Calculated properties

Ca<sub>2</sub>CuFeO<sub>4</sub> (space group Imma, #74) by r2SCAN+rVV10 => unit cell volume (32 atoms) 440.0 Å³, volume per atom 13.75 Å³
Ca<sub>2</sub>Cu<sub>5</sub>N<sub>3</sub> (space group Pmmm, #47) by r2SCAN meta-GGA => conventional cell volume (Z = 1) 138.4 Å³